Calculated properties

In experiments on In0.5Ga0.5P (R3m), the zone-centre LO phonon is 360 cm⁻¹ (film, InP-like LO mode, spontaneously ordered alloy, approximate, Raman scattering). With r²SCAN, we obtain for CuPt-ordered In0.5Ga0.5P (R3m) a highest infrared-active longitudinal optical mode frequency of 380 1/cm. With r²SCAN, we obtain for CoPtBe2 (Fm-3m) a shear elastic modulus of 118 GPa and a Young's modulus of elasticity of 293 GPa. Calculations on WMo3Se2S6 (P-6m2) with r2SCAN+rVV10 and r2SCAN (remark: signs depend on the cell's orientation) yield an e22 of 0.04 C/m². Calculations on Ag2HgSiSe2S2 (Fmm2) with r²SCAN yield an EFG tensor eigenvalue V_zz for S of 9.50 ×10²¹ V/m², a η_Q(S) of 0.42, an abs(C_Q) for S of 15.9 MHz and a highest NQR transition frequency for S of 8.20 MHz. With r²SCAN, we obtain for Ca2Pd2Sn (Immm) a C_abs/V of a small sphere in water (400–700 nm) of 30 μm²/μm³ and a C_abs/V of a small sphere in water (700–1350 nm) of 5.2 μm²/μm³. Calculations on SrNi2AsN (Cmcm) with HSE06 yield a calculated band-gap energy of 0.00 eV. Calculations on BaSrAg2P2 (P-3m1) with PBEsol+SOC yield a V/N of 23.7 Å³/atom. Calculations on Ba2CuNiO4 (C2/m) ((001) in-plane biaxial strain of -3%) with r²SCAN yield a maximum local spin moment of 0.560 Bohr magnetons, an E_strain of 18.87 meV/atom and a mean in-plane stress (negative in compression) of -6.676 GPa. Calculations on Sr3Ca5Mn8O23 (Pm) with r2SCAN+U yield a total magnetic moment per atom of 0.34 Bohr magnetons per atom. Calculations on the osmium(0001)/single-layer platinum diselenide contact with r2SCAN+rVV10 yield an unrelaxed separation energy per unit area of 1.73 J/m^2, an interfacial spacing of 2.36 Å, a WF of the contact of 5.50 eV and a vacuum level shift on adding the 2D layer of -0.423 eV. Calculations on RbLuBeF6 (P21/m) (300 K) with r²SCAN yield a lattice thermal conductivity along the a axis of 1.9 W/m·K, a lattice thermal conductivity along the b axis of 2.9 W/m·K and a lattice thermal conductivity along the c axis of 1.9 W/m·K. Calculations on chromium metaphosphate (P21/c) (600 K) with r2SCAN+U yield a cubic-to-harmonic force ratio in percent at classical thermal displacements of 18.